L12 Co3Ta in Pm-3m was studied in optB86b-vdW, where its volume of the unit cell (Z = 1) equals 46.99 Å³. Zn3PdN in Pm-3m was studied in DFT-HSE06, where its volume of the unit cell (Z = 1) equals 67.94 Å³. Within DFT-PBEsol, L10 CoPt in P4/mmm is found to have a volume of the unit cell (Z = 1) of 25.83 Å³ and a volume per atom of 12.92 Å³. Cu2ZnIn2Se4S in Cm was studied in MACE-MPA-0 (machine-learned potential), where its volume of the unit cell (Z = 2) equals 487.2 Å³.